Simulation summary

DFT (PBEsol) run on InGaAlP3 (indium gallium aluminum phosphide) (P3m1, No. 156) finished: hole effective mass m_h* harmonically averaged over directions = 0.235 m_0, Hill-averaged shear modulus G_H = 42.03 GPa, Young's modulus E in the Hill approximation = 106.9 GPa, elastic stiffness coefficient c11 = 140.1 GPa, elastic stiffness coefficient c12 = 49.10 GPa